Computed values

hexagonal Tl$_{2}$Ba (P6/mmm, no. 191)
functional: PBE+D3(BJ)
remark: doubtful: it relaxed to a cell whose proportions differ from the given one's by over 8%
conventional cell volume (3 atoms): 100.6 Å³

Mg5AuIn2 (Pbam)
functional: r2SCAN
unit cell volume (Z = 2): 339.0 Å³

tetragonal Nb$_{2}$Ta$_{2}$KO$_{6}$ (P4/mmm, no. 123)
functional: r2SCAN
unit cell volume: 140.6 Å³
number of atoms in the cell: 11

tetragonal NbHfPb$_{2}$O$_{6}$ (P4/mmm, no. 123)
functional: PBE
unit-cell volume (Z = 1): 139.8 Å³

Mg2AsCl (R-3m)
functional: SevenNet-0 (machine-learned potential)
volume of the unit cell (hexagonal axes, 12 atoms): 260.4 Å³

VMoCl6 (Fdd2)
functional: r2SCAN+U+rVV10
cell volume (64 atoms): 1527 Å³
volume per atom: 23.86 Å³

IrRh3Al12 (Imm2)
functional: SevenNet-0 (machine-learned potential)
unit cell volume (Z = 2): 499.9 Å³

orthorhombic CdAlZn$_{6}$Ca$_{8}$ (Cmmm, no. 65)
functional: r2SCAN
cell volume V (32 atoms): 802.1 Å³
volume per atom: 25.07 Å³

Sc4TiN4 (I4/m)
functional: r2SCAN
unit-cell volume (18 atoms): 221.4 Å³

orthorhombic Sn$_{3}$CuO$_{4}$ (Pmm2, no. 25)
functional: LDA
unit cell volume (Z = 1): 131.5 Å³

hexagonal BeLa$_{2}$SiO$_{2}$ (P6$_{3}$/mmc, no. 194)
functional: r2SCAN
unit cell volume (12 atoms): 219.6 Å³

trigonal Pb$_{2}$YGe$_{2}$ (P$\bar{3}$m1, no. 164)
functional: revPBE
conventional cell volume (5 atoms): 149.1 Å³

tetragonal WOBr$_{4}$ (I4, no. 79)
functional: r2SCAN+rVV10
volume of the conventional unit cell (12 atoms): 313.9 Å³

rhombohedral Fe$_{2}$O$_{3}$ (R$\bar{3}$c, no. 167)
functional: PBEsol
unit cell volume (hexagonal axes): 257.0 Å³
number of formula units Z: 6
volume per atom: 8.566 Å³

tetragonal NbLaO$_{4}$ (I4$_{1}$/amd, no. 141)
functional: MACE-MPA-0+D3(BJ) (machine-learned potential)
volume of the unit cell: 399.1 Å³
number of formula units Z: 4

BaVBiO6 (P312)
functional: PBEsol+U
volume of the conventional unit cell: 140.3 Å³
number of formula units Z: 1

tetragonal Bi$_{4}$Sr$_{4}$K$_{2}$RbCs (I4mm, no. 107)
functional: WC
unit cell volume: 1111 Å³
number of atoms in the cell: 24
volume per atom: 46.28 Å³

monoclinic Bi$_{4}$La$_{2}$O$_{9}$ (C2, no. 5)
functional: r2SCAN
unit cell volume: 506.1 Å³
number of atoms in the cell: 30

orthorhombic AuLaSe$_{2}$ (Pnnm, no. 58)
functional: r2SCAN
conventional cell volume: 230.0 Å³
number of formula units Z: 2

HgTl2PbBr4 (C2/m)
functional: PBEsol
volume of the unit cell: 518.2 Å³
number of atoms in the cell: 16
volume per atom: 32.39 Å³

antiperovskite InCo$_{3}$N
functional: r2SCAN
unit cell volume: 55.80 Å³
number of formula units Z: 1

tetragonal ZnAu$_{2}$Pt (I$\bar{4}$m2, no. 119)
functional: HSEsol
unit-cell volume (8 atoms): 124.5 Å³

orthorhombic NiRhVNb$_{5}$ (Pmm2, no. 25)
functional: r2SCAN
unit cell volume: 128.7 Å³
number of atoms in the cell: 8

Mg5PrY2 (Fmmm)
functional: PET-OMat-S (machine-learned potential)
unit cell volume: 856.8 Å³
number of atoms in the cell: 32

monoclinic Cs$_{2}$H$_{2}$Te (C2/c, no. 15)
functional: HSE06
unit cell volume: 719.6 Å³
number of atoms in the cell: 20

tetragonal PbAg$_{2}$MgS$_{4}$ (P$\bar{4}$2m, no. 111)
functional: r2SCAN
volume of the unit cell: 197.1 Å³
number of formula units Z: 1
volume per atom: 24.63 Å³

hexagonal LiCaP (P6$_{3}$/mmc, no. 194)
functional: r2SCAN
volume of the unit cell: 115.4 Å³
number of formula units Z: 2

triclinic GaAlP$_{2}$Te$_{4}$Se$_{4}$ (P1, no. 1)
functional: HSE06
volume of the unit cell: 370.0 Å³
number of formula units Z: 1

orthorhombic GaHg$_{2}$CsTe$_{4}$ (I222, no. 23)
functional: PBEsol
volume of the conventional unit cell: 596.5 Å³
number of atoms in the cell: 16

hexagonal MoTiZn$_{2}$N$_{4}$ (P6$_{3}$mc, no. 186)
functional: r2SCAN
cell volume V: 168.2 Å³
number of atoms in the cell: 16

CaFe2HfO6 (R32)
functional: PBEsol
unit cell volume (hexagonal axes): 305.1 Å³
number of formula units Z: 3

tetragonal Mo$_{2}$Si (I4/mcm, no. 140)
functional: SevenNet-l3i5 (machine-learned potential)
unit cell volume (Z = 4): 175.6 Å³